DFT results

MnP-type MoAs
functional: PBEsol
conventional cell volume (8 atoms): 126.9 Å³

tetragonal GaAgNaBO$_{4}$ in I$\bar{4}$
functional: HSE03
conventional cell volume (Z = 2): 176.0 Å³